r²SCAN gives PdPt₂Bi₂ (R3̄m) a bulk modulus B0 of 120 GPa.
r²SCAN predicts that La₂Ni₆GaSi (C2/m) has an average volume per atom of 16.5 A^3/atom.
TM predicts that the neutral Cᵢ defect in PtCu₈ (I4/mmm) (periodic cell with 27 atoms) has a N(E) within ~0.4 eV of EF of 0.318 states/eV per atom.
r²SCAN+rVV10 predicts that tetragonal dizirconium silicide (211) on h-YInO₃(112̄0) has a shortest interfacial contact distance of 2.05 Å and an interface dipole Δ of 0.62 eV.
r²SCAN+U gives Y₅Mo₂O₁₂ (C2) a heat of formation of -3.35 eV atom⁻¹.
r²SCAN+DMFT at 600 K with no U on the anions, paramagnetic, at long wavelengths gives NbV₃O₆ (R3) (double counting: following, bands: r2scan, kelvin: 600, wavelength: 633) a long-wavelength refractive index from DMFT of 2.82.
HSE06+SOC gives free holes in Ag₂Al₂GeO₆ (C2/m) a Seebeck coefficient α for a doping density of 1e+18/cm³ at room temperature of 651 uV/K, a Seebeck coefficient α for a doping density of 1e+19/cm³ at room temperature of 453 uV/K, a Seebeck coefficient α for a doping density of 1e+20/cm³ at room temperature of 257 uV/K and a Seebeck coefficient α for a doping density of 1e+21/cm³ at room temperature of 81 uV/K.
r²SCAN+rVV10 gives C12H11CuIN3S2 (P-1) a ratio of bulk modulus to shear modulus of 3.19, a longitudinal speed of sound of 2.80 km s⁻¹, a transverse sound velocity of 1.32 km s⁻¹, a vm of 1.48 km s⁻¹, a θD of 190 K and a theoretical minimum κL of 0.56 W/m-K.
PET-OMat-S (machine-learned potential) gives LaRuIrB2 (I-4m2) a stiffness matrix element C44 of 37.81 GPa, a Voigt-Reuss-Hill Poisson ratio ν_VRH of 0.259, a polycrystalline longitudinal sound velocity of 4.840 km s⁻¹, a polycrystalline transverse sound velocity of 2.761 km s⁻¹ and a θD from the mean sound velocity of 363.3 K.
MACE-MPA-0 (machine-learned potential) gives Mg2Be2Zn3S7 (Cm) a heat of formation of -1.02 eV atom⁻¹.
r²SCAN+rVV10 predicts that PuSnOSe₂ (P4/nmm) has a DOS at EF with SOC of 0.61 per eV per atom.
r²SCAN+D3(BJ) predicts that AlHBrI (P3̄m1) has a calculated density of 4.836 g/cm^3, a nearest-neighbor distance averaged over all atoms of 2.428 Å, a lattice parameter a of 3.567 Å, a c lattice constant of 14.64 Å and an average distance from the Al site to its 3 nearest neighbors of 2.060 Å.
PBEsol+DMFT predicts that Ta5Co (C2/m) has a largest lasting magnetic moment of any d shell in the paramagnetic regime of 0.263 Bohr magnetons, a largest instantaneous d-electron local moment of 1.504 Bohr magnetons and a QP mass enhancement of 1.128.
r²SCAN+rVV10 gives Ba₄RhAsI₂ (P2/m) a 4p-projected electron count per As site in the occupied bands of 5.0, an occupied As 4p band center relative to the valence band maximum of -0.61 eV, a 5p-projected electron count per I site in the occupied bands of 5.7 and an occupied I 5p band center relative to the valence band maximum of -3.60 eV.
r²SCAN gives V6Al2C (Immm) a total magnetic moment per atom of 0.00 μB/atom.
r²SCAN gives L12 ScPd₃ an average self-force constant of Sc of 93 N/m and an average self-force constant of Pd of 120 N/m.
HSE06 predicts that Ti4P5 (I4/m) has a lowest q = 0 optical phonon frequency ν_opt (minus sign if imaginary) of 148.8 cm^-1.
r²SCAN predicts that a (1 0 1) slab of V₇Ga (I4/mmm) (V-terminated, with V, V, V, V, V and V beneath) has a workfunction of 3.91 eV.
r²SCAN gives Y3Ag4Ge4 (Immm) an unscreened plasma energy ħω_pl of 3.0 eV, an RMS Fermi speed of 0.58 ×10⁶ m/s, a Fermi-level density of states g(EF) summed over spin of 0.20 per eV per atom, a λe-ph of 0.24, a λtr of 0.24 and a λtr-weighted median phonon energy of 13 meV.
r²SCAN gives a self-trapped hole (STH) in ordered MgSe₀.₂S₀.₈ (I4/mmm) a trapping energy E_trap of 0.03 eV, a level energy relative to the VBM (E − E_VBM) of 0.61 eV and an energy cost of the lattice distortion of 0.58 eV.
r²SCAN gives ordered CaPd₂Ga₁.₅Al₀.₅ (P4̄m2) a bulk resistivity times mean free path along the axis where the product is largest of 21.3 ×10⁻¹⁶ Ω m².
r²SCAN gives Y₂Ru₃Ga (P6₃/mmc) a heat of formation of -0.45 eV atom⁻¹.
r²SCAN gives Ca2Co2CuO5 (Amm2) (+2% biaxial strain in the (001) plane, other dimensions held) a total magnetic moment per atom of 0.48 μB/atom.
r²SCAN predicts that MgRu5Si4 (P4/mmm) has an optical absorption per unit volume of a small spherical particle in water between 400 and 700 nm of 13 μm²/μm³ and an optical absorption per unit volume of a small spherical particle in water between 700 and 1350 nm of 10 μm²/μm³.
HSE06 gives the Li_Cd defect in zinc blende CdSe (remark: further charges may be stable) a (−/+) CTL above the VBM of 0.14 eV and a (−/+) CTL below the CBM of 1.39 eV.
r²SCAN gives CrMnRuSi (F4̄3m) an average volume of chromium atoms by Bader partitioning of 10.7 Å3, an average volume of manganese atoms by Bader partitioning of 10.3 Å3 and an average volume of silicon atoms by Bader partitioning of 13.2 Å3.
r²SCAN+rVV10 gives C₁₄H₁₀CoN₆O₄ (Cc) a heat of formation of -0.20 eV atom⁻¹.
r²SCAN+rVV10 with HSE06 band edges gives a titanium disilicide (010) (Cmcm)/tetragonal AlGaAs₂(001) [zincblende (100)] stack (remark: this method failed a lab check: a barrier's change between two metals on one substrate) a φBn of 0.93 eV and a φBp of 0.82 eV.
r²SCAN predicts that Rb₂CuFe(CN)₆ (I4/mmm) has a 4p-projected electron count per Rb site in the occupied bands of 6.0, an occupied Rb 4p band center relative to the valence band maximum of -10.66 eV, a 3d-projected electron count per Cu site in the occupied bands of 9.2, an occupied Cu 3d band center relative to the valence band maximum of -2.53 eV, a 3d-projected electron count per Fe site in the occupied bands of 6.8 and an occupied Fe 3d band center relative to the valence band maximum of -1.50 eV.
vdW-DF-cx predicts that BSe (R3m) has a calculated density of 4.61 g/cm^3 and a formation energy with respect to competing phases of 29 meV per atom.
r²SCAN+SOC gives negative charge carriers (e⁻) in Na₂BeF₄ (P2₁/c) a Seebeck coefficient α for a doping density of 1e+18/cm³ at 600 K of -523 uV/K, a Seebeck coefficient α for a doping density of 1e+19/cm³ at 600 K of -326 uV/K and a Seebeck coefficient α for a doping density of 1e+20/cm³ at 600 K of -145 uV/K.
r²SCAN with HSE06 band edges gives F on O's site in Sr(NO3)2 (Pa-3) an unpaired-electron count n_unp at a net charge of +1 of 0.00, an unpaired-electron count n_unp at a net charge of 0 of 1 and an unpaired-electron count n_unp at a net charge of -1 of 0.00.